At the r2SCAN level, TcRu₃O in P3̄m1 shows a volume of the conventional unit cell of 129.6 Å³, a number of formula units Z of 2 and a volume per atom of 12.96 Å³.
According to rSCAN, MoCo in R3̄m (remark: not the ground state) has a conventional cell volume (hexagonal axes) of 81.04 Å³ and a number of formula units Z of 3.